formula, symmetry, method, remark, result
Li₃AgH₂, P3̄m1, vdW-DF3-opt2, -, total magnetic moment 0.00 μB per formula unit
Fe₅IrSi₂, P4̄m2, DFT-r2SCAN, -, net magnetic moment 11.64 μB/formula unit
ZnFeO2, P4/mmm, DFT-PBEsol, another spin order may be lower, net magnetic moment per formula unit 2.93 μB
Ni₃Sb, Pmmn, DFT-r2SCAN, -, magnetic moment 0.00 μB/formula unit
PdV₂Te₆, C2/m, HSE06+D3(BJ), other calculations of this phase find no net moment, total spin moment 3.83 μB/formula unit
CaCo2, Fd-3m, DFT-r2SCAN, -, total magnetic moment 2.81 μB/formula unit
Ti₂N₂S, P6₃/mmc, DFT-r2SCAN, -, total magnetic moment 0.00 μB per formula unit
Co₄Ni₅In, P4/mmm, DFT-r2SCAN, another spin order may be lower, total magnetic moment 10.82 μB per formula unit
GaAlH₄S₂BrCl₅, P1, r2SCAN+rVV10, -, net moment per formula unit 0.00 μB
RbCaVCl6, P312, DFT-r2SCAN, another spin order may be lower, total magnetic moment 2.00 μB/formula unit
CaYSe₂, R3̄m, DFT-r2SCAN, -, total magnetic moment 0.00 μB per formula unit
Sr₁₂O₁₁, P4/mmm, r2SCAN+rVV10, -, total magnetic moment 0.00 μB/formula unit
SrFe(PO₄)F₂, P2₁/c, r2SCAN+U, -, net moment per formula unit 0.00 μB
Ti6InSb, Amm2, DFT-r2SCAN, -, magnetic moment per formula unit 0.00 μB
Mn₂SiO₄, Pnma, r2SCAN+U, -, total magnetic moment 0.00 μB per formula unit
SmPtSi₃, I4mm, DFT-PBE, other calculations of this phase find no net moment, total magnetic moment per formula unit 5.62 μB
chalcopyrite BeSiAs₂, I4̄2d, r2SCAN+rVV10, -, net magnetic moment 0.00 μB per formula unit
Sr₂Cd(CN)₆, C2, DFT-r2SCAN, -, magnetic moment 0.00 μB per formula unit
LiBa2Fe2N3, C2/c, DFT-HSE06, -, total magnetic moment 0.00 μB/formula unit
CuInSiTe₄, I4̄, r2SCANh, -, magnetic moment per formula unit 0.00 μB
La₆ScZn₂, C2/m, DFT-r2SCAN, -, total magnetic moment 0.35 μB per formula unit
CuTaWO₇, P1, r2SCAN+rVV10, -, total spin moment 0.00 μB per formula unit
LiMn(PO₄)(OH), P1̄, DFT-r2SCAN, -, total magnetic moment 0.00 μB per formula unit
MgZn₇Se₈, F4̄3m, DFT-HSE06, -, total magnetic moment per formula unit 0.00 μB
Sr₃CaMn₃TiO₁₂, Pma2, r2SCAN+U, -, total magnetic moment 0.00 μB/formula unit
CaRuN₃, P2/m, DFT-r2SCAN, -, total magnetic moment 0.00 μB per formula unit
CaGdAl4, F-43m, DFT-r2SCAN, -, magnetic moment 0.00 μB/formula unit
Ru2Ir9Co, P4/mmm, DFT-r2SCAN, other calculations of this phase find no net moment, magnetic moment 2.16 μB/formula unit
BaSr2Cd3Sb4, I-42d, r2SCAN+rVV10, -, magnetic moment per formula unit 0.00 μB
TiO(SeO4), P4/n, r2SCAN+rVV10, -, net magnetic moment per formula unit 0.00 μB
Ti3C2 MXene, P63/mmc, DFT-r2SCAN, -, magnetic moment per formula unit 0.00 μB
MgTlSb, Pnma, r2SCAN+rVV10, -, net magnetic moment per formula unit 0.00 μB